When a configurationally random alloy of Ga$_x$P$_{1-x}$N (x = 0.867) (P6$_3$mc) is calculated with r²SCAN (remark: The cell didn't keep the structure that is given, since its atoms moved up to 1.1 Å from their sites, so its values are those of a distorted form), the mean lengths of the given structures bonds (Ga–N) is 1.98 Å and the mean lengths of the given structures bonds (P–N) is 1.94 Å.